r²SCAN+rVV10 gives MgGaAlTeSe3 (P1) an enthalpy of formation of -0.93 eV atom⁻¹.